DFT results

KCO$_2$ [Pbam]
functional: PBE
volume of the unit cell (16 atoms): 240.0 Å³
volume per atom: 15.00 Å³

bulk Janus 3R-MoSSe
functional: PET-OMAD-S+D3(BJ) (machine-learned potential)
unit cell volume (hexagonal axes, Z = 3): 155.6 Å³

ScCuGe [P-62m]
functional: r²SCAN
conventional cell volume (Z = 3): 144.9 Å³

C$_{36}$H$_{24}$N$_6$O$_8$S$_4$Zn$_2$ [P$\bar{1}$]
functional: r²SCAN+rVV10
unit cell volume: 895.2 Å³
number of atoms in the cell: 80